Calculated properties

Task: estimate the r²SCAN+U+rVV10 result for calcite-type VBO<sub>3</sub>.
Answer: modulus of rigidity 98 GPa and Young's modulus of elasticity 254 GPa

Q: What does PBEsol+U give for Ca<sub>6</sub>RuO<sub>8</sub> (Fm-3m)?
A: The electronic contribution to the dielectric constant is 4.04, the ε<sub>ion</sub> is 8.32, the optical index n is 2.01, the birefringence Δn is 0.000, the below-bandgap Fresnel reflectance is 0.113 and the electronic polarizability volume is 24.8 Å³ per formula unit.

Task: estimate the RPBE result for cubic Laves phase HfMo<sub>2</sub>.
Answer: oxygen adsorption energy calculated with the RPBE functional -2.94 eV, carbon adsorption energy calculated with the RPBE functional 0.45 eV and DFT-RPBE ΔΔE_ads(C − O) 3.39 eV

Q: What does r²SCAN give for La<sub>2</sub>Ni<sub>4</sub>ZnSb<sub>3</sub> (P-4m2)?
A: The La 5d electron count per atom (filled states) is 2.4, the occupied La 5d band centre relative to E<sub>F</sub> is -2.57 eV, the La 4f electron count per atom (filled states) is 0.2, the occupied La 4f band centre relative to E<sub>F</sub> is -1.81 eV, the Ni 3d electron count per atom (filled states) is 9.0 and the occupied Ni 3d band centre relative to E<sub>F</sub> is -1.78 eV.

Task: estimate the r²SCAN+rVV10 result for NiCO<sub>5</sub> (P1) (spins parallel).
Answer: average volume per atom 10.9 Å³/atom

Q: What does r²SCAN give for YRu<sub>2</sub>O<sub>6</sub> (P-31m)?
A: The maximum local magnetic moment is 1.34 Bohr magnetons, the net magnetization is 0.00 T and the FM stabilisation energy against the most favourable competing order is -13.5 meV per magnetic atom.

Task: estimate the r²SCAN+rVV10 and r²SCAN result for Sb2Se2S (R3m).
Answer: Fröhlich polaron constant α of conduction electrons 0.561, electron polaron binding energy 12 meV, electron polaron mass 0.25 m_0, Fröhlich α (holes) 0.900, hole polaron binding energy 20 meV and h⁺ polaron eff. mass 0.79 m_0

Task: estimate the SG4 result for MgRuGa (Pmmm) (+2.4% biaxial strain in the (100) plane).
Answer: softest optical mode frequency at q = 0 (negative if unstable) 134.9 cm⁻¹